Simulation summary

Within HSE06+SOC, electron transport in S (P3₂21) is found to have a S at carrier concentration 1e+18 cm⁻³ and T = 300 K of -583 μV/K, a S at carrier concentration 1e+19 cm⁻³ and T = 300 K of -386 μV/K, a S at carrier concentration 1e+20 cm⁻³ and T = 300 K of -199 μV/K and a S at carrier concentration 1e+21 cm⁻³ and T = 300 K of -56 μV/K.
Hole-type charge carriers in Ga₄AsP₃ (P4̄3m) was studied in r2SCAN+SOC, where its S at carrier concentration 1e+18 cm⁻³ and T = 300 K equals 477 μV/K, its S at carrier concentration 1e+19 cm⁻³ and T = 300 K equals 286 μV/K, its S at carrier concentration 1e+20 cm⁻³ and T = 300 K equals 131 μV/K and its S at carrier concentration 1e+21 cm⁻³ and T = 300 K equals 42 μV/K.
Within HSE06+SOC, holes in chalcopyrite ZnSnP2 (I-42d) is found to have a S at carrier concentration 1e+18 cm⁻³ and T = 300 K of 494 μV/K, a S at carrier concentration 1e+19 cm⁻³ and T = 300 K of 301 μV/K, a S at carrier concentration 1e+20 cm⁻³ and T = 300 K of 139 μV/K and a S at carrier concentration 1e+21 cm⁻³ and T = 300 K of 41 μV/K.
Hole-type charge carriers in SrCa₃Sn₄O₁₂ (Pm) was studied in r2SCAN+SOC, where its S at carrier concentration 1e+18 cm⁻³ and T = 300 K equals 677 μV/K, its S at carrier concentration 1e+19 cm⁻³ and T = 300 K equals 479 μV/K, its S at carrier concentration 1e+20 cm⁻³ and T = 300 K equals 286 μV/K and its S at carrier concentration 1e+21 cm⁻³ and T = 300 K equals 122 μV/K.
Hole-type charge carriers in HfZrO₄ (I4₁md) was studied in r2SCAN+SOC, where its S at carrier concentration 1e+18 cm⁻³ and T = 300 K equals 582 μV/K, its S at carrier concentration 1e+19 cm⁻³ and T = 300 K equals 385 μV/K, its S at carrier concentration 1e+20 cm⁻³ and T = 300 K equals 195 μV/K and its S at carrier concentration 1e+21 cm⁻³ and T = 300 K equals 58 μV/K.
Within HSE06+SOC, holes in TaPtS5 (Cmcm) is found to have a S at carrier concentration 1e+18 cm⁻³ and T = 300 K of 1 μV/K, a S at carrier concentration 1e+19 cm⁻³ and T = 300 K of 1 μV/K and a S at carrier concentration 1e+20 cm⁻³ and T = 300 K of 3 μV/K.
Within r2SCAN+SOC, hole-type charge carriers in C (Fd3̄m) is found to have a S at carrier concentration 1e+18 cm⁻³ and T = 300 K of 525 μV/K, a S at carrier concentration 1e+19 cm⁻³ and T = 300 K of 328 μV/K, a S at carrier concentration 1e+20 cm⁻³ and T = 300 K of 146 μV/K and a S at carrier concentration 1e+21 cm⁻³ and T = 300 K of 38 μV/K.
Within r2SCAN+SOC, electrons in Y2MgPtO6 (P21/c) is found to have a S at carrier concentration 1e+18 cm⁻³ and T = 300 K of -687 μV/K, a S at carrier concentration 1e+19 cm⁻³ and T = 300 K of -489 μV/K, a S at carrier concentration 1e+20 cm⁻³ and T = 300 K of -295 μV/K and a S at carrier concentration 1e+21 cm⁻³ and T = 300 K of -123 μV/K.
Within r2SCAN+SOC, electron transport in SrGeO₄H₂ (I4̄2d) is found to have a S at carrier concentration 1e+18 cm⁻³ and T = 300 K of -385 μV/K, a S at carrier concentration 1e+19 cm⁻³ and T = 300 K of -196 μV/K and a S at carrier concentration 1e+20 cm⁻³ and T = 300 K of -60 μV/K.
Within HSE06+SOC, electrons in Ru2As3P (Pm) is found to have a S at carrier concentration 1e+18 cm⁻³ and T = 300 K of -495 μV/K, a S at carrier concentration 1e+19 cm⁻³ and T = 300 K of -302 μV/K, a S at carrier concentration 1e+20 cm⁻³ and T = 300 K of -133 μV/K and a S at carrier concentration 1e+21 cm⁻³ and T = 300 K of -35 μV/K.
Electron transport in fluor-topaz (Al₂SiO₄F₂) was studied in r2SCAN+SOC, where its S at carrier concentration 1e+18 cm⁻³ and T = 300 K equals -393 μV/K, its S at carrier concentration 1e+19 cm⁻³ and T = 300 K equals -203 μV/K and its S at carrier concentration 1e+20 cm⁻³ and T = 300 K equals -63 μV/K.
Hole-type charge carriers in Ba₂YGaTe₅ (Cmc2₁) was studied in HSE06+SOC, where its S at carrier concentration 1e+18 cm⁻³ and T = 300 K equals 411 μV/K, its S at carrier concentration 1e+19 cm⁻³ and T = 300 K equals 227 μV/K, its S at carrier concentration 1e+20 cm⁻³ and T = 300 K equals 103 μV/K and its S at carrier concentration 1e+21 cm⁻³ and T = 300 K equals 19 μV/K.
Holes in Zn2SnSiP4 (I-4) was studied in r2SCAN+SOC, where its S at carrier concentration 1e+18 cm⁻³ and T = 300 K equals 528 μV/K, its S at carrier concentration 1e+19 cm⁻³ and T = 300 K equals 336 μV/K, its S at carrier concentration 1e+20 cm⁻³ and T = 300 K equals 172 μV/K and its S at carrier concentration 1e+21 cm⁻³ and T = 300 K equals 52 μV/K.
Hole-type charge carriers in FeTa₂S₆ (Cm) was studied in r2SCAN+SOC (remark: The undoped crystal's own electrons and holes change the coefficient by 10 μV/K or more up to 10¹⁸ per cm³ at 900 K, and the second set's often at heavier doping and lower temperature too. Those values hang on the gap, and on giving electrons and holes the same relaxation time. r2SCAN usually makes a gap too narrow), where its S at carrier concentration 1e+18 cm⁻³ and T = 300 K equals 650 μV/K, its S at carrier concentration 1e+19 cm⁻³ and T = 300 K equals 452 μV/K, its S at carrier concentration 1e+20 cm⁻³ and T = 300 K equals 254 μV/K and its S at carrier concentration 1e+21 cm⁻³ and T = 300 K equals 75 μV/K.
Hole-type charge carriers in Au₃NbTe₄ (P4̄3m) was studied in HSE06+SOC, where its S at carrier concentration 1e+18 cm⁻³ and T = 300 K equals 407 μV/K, its S at carrier concentration 1e+19 cm⁻³ and T = 300 K equals 216 μV/K, its S at carrier concentration 1e+20 cm⁻³ and T = 300 K equals 77 μV/K and its S at carrier concentration 1e+21 cm⁻³ and T = 300 K equals 42 μV/K.
Within HSE06+SOC, hole-type charge carriers in PbTaF₇ (P2₁/m) is found to have a S at carrier concentration 1e+18 cm⁻³ and T = 300 K of 675 μV/K, a S at carrier concentration 1e+19 cm⁻³ and T = 300 K of 477 μV/K, a S at carrier concentration 1e+20 cm⁻³ and T = 300 K of 280 μV/K and a S at carrier concentration 1e+21 cm⁻³ and T = 300 K of 98 μV/K.
Within HSE06+SOC, hole-type charge carriers in HfPtGe (Pnma) is found to have a S at carrier concentration 1e+18 cm⁻³ and T = 300 K of -12 μV/K, a S at carrier concentration 1e+19 cm⁻³ and T = 300 K of -10 μV/K, a S at carrier concentration 1e+20 cm⁻³ and T = 300 K of 16 μV/K and a S at carrier concentration 1e+21 cm⁻³ and T = 300 K of 42 μV/K.
Within r2SCAN+SOC, electron transport in Al₄CO₄ (Cmc2₁) is found to have a S at carrier concentration 1e+18 cm⁻³ and T = 300 K of -375 μV/K, a S at carrier concentration 1e+19 cm⁻³ and T = 300 K of -187 μV/K and a S at carrier concentration 1e+20 cm⁻³ and T = 300 K of -56 μV/K.
Electron transport in Be₂SnGeP₄ (I4̄) was studied in HSE06+SOC, where its S at carrier concentration 1e+18 cm⁻³ and T = 300 K equals -451 μV/K, its S at carrier concentration 1e+19 cm⁻³ and T = 300 K equals -260 μV/K, its S at carrier concentration 1e+20 cm⁻³ and T = 300 K equals -112 μV/K and its S at carrier concentration 1e+21 cm⁻³ and T = 300 K equals -46 μV/K.
Hole-type charge carriers in Bi₂Sn₄Se₇ (C2/m) was studied in HSE06+SOC, where its S at carrier concentration 1e+18 cm⁻³ and T = 300 K equals -57 μV/K, its S at carrier concentration 1e+19 cm⁻³ and T = 300 K equals -41 μV/K, its S at carrier concentration 1e+20 cm⁻³ and T = 300 K equals 73 μV/K and its S at carrier concentration 1e+21 cm⁻³ and T = 300 K equals 17 μV/K.
Within HSE06+SOC, hole-type charge carriers in IrGa₃ (P4₂/mnm) is found to have a S at carrier concentration 1e+18 cm⁻³ and T = 300 K of 43 μV/K, a S at carrier concentration 1e+19 cm⁻³ and T = 300 K of 72 μV/K, a S at carrier concentration 1e+20 cm⁻³ and T = 300 K of 152 μV/K and a S at carrier concentration 1e+21 cm⁻³ and T = 300 K of 72 μV/K.
Electron transport in NiHf₂S₄ (Cm) was studied in HSE06+SOC, where its S at carrier concentration 1e+18 cm⁻³ and T = 300 K equals -591 μV/K, its S at carrier concentration 1e+19 cm⁻³ and T = 300 K equals -394 μV/K, its S at carrier concentration 1e+20 cm⁻³ and T = 300 K equals -204 μV/K and its S at carrier concentration 1e+21 cm⁻³ and T = 300 K equals -54 μV/K.
Within r2SCAN+SOC, electron transport in Ba₃Te₂Se (P3̄m1) is found to have a S at carrier concentration 1e+18 cm⁻³ and T = 300 K of -492 μV/K, a S at carrier concentration 1e+19 cm⁻³ and T = 300 K of -297 μV/K, a S at carrier concentration 1e+20 cm⁻³ and T = 300 K of -122 μV/K and a S at carrier concentration 1e+21 cm⁻³ and T = 300 K of -30 μV/K.
Within HSE06+SOC, hole-type charge carriers in AsTeS₂ (P1) is found to have a S at carrier concentration 1e+18 cm⁻³ and T = 300 K of 587 μV/K, a S at carrier concentration 1e+19 cm⁻³ and T = 300 K of 391 μV/K, a S at carrier concentration 1e+20 cm⁻³ and T = 300 K of 206 μV/K and a S at carrier concentration 1e+21 cm⁻³ and T = 300 K of 51 μV/K.